First-principles data

[DFT-PBEsol] Ga₂PBi (#122): conventional cell volume (Z = 4) = 401.6 Å³